First-principles data

Calculations on O4 Rh2 Sr1 in P2/c, No. 13 with harmonic phonons in HSE06 (as a correction to r2SCAN's) yield a mean phonon frequency by HSE06 of 374 cm⁻¹, a zero-point energy by HSE06 of 69.6 meV per atom, a lowest phonon among the waves that double the cell (negative if imaginary) by HSE06 of 26 cm⁻¹, a top of the phonon spectrum by HSE06 of 678 cm⁻¹, a mean force constant of Sr by HSE06 of 116 N/m and a mean frequency of Sr's vibrations by HSE06 of 136 cm⁻¹.